ε-TaN-structured TaN(10−11)–Na(110) interface / r²SCAN+rVV10 / work of separation W_sep 1.25 J/m^2 / min(W_sep, 2γ_metal) 0.53 J/m^2 / equilibrium contact angle 0 degrees / interfacial distance 1.78 Å
trigonal SrSiTeO6 (space group No. 149), (11-20) surface, terminated by O over O and O, from the bulk band edges / r2SCAN / surface electron affinity (EA) 3.74 eV
tetragonal tantalum trialuminide (TaAl3) (space group No. 139) / r2SCAN / maximum ρλ over the transport axes 25.6 ×10⁻¹⁶ Ω m²
monoclinic YAuO2 (space group No. 13) / r2SCAN / K0 127 GPa
Te2O5 (space group P21) / r2SCAN / computed direct gap Eg,dir with spin-orbit coupling included 2.57 eV
orthorhombic Cu2PdO3 (space group No. 66) / r²SCAN+U / magnetization M 0.00 μ_B/atom
rhombohedral Sr2Pt6SiB (space group No. 166) / r2SCAN / computed energy gap including spin-orbit interaction 0.00 eV
orthorhombic ScTiAu2 (space group No. 25), (3,3) superlattice / PBEsol / magnetization M 0.18 μ_B/atom